* Gd3Bi5O12 (I-43m): r2SCAN, with faces that a learned potential relaxed and DFT didn't E_f (5 nm NP, from slabs relaxed by MLIP, not DFT) -2.112 eV per atom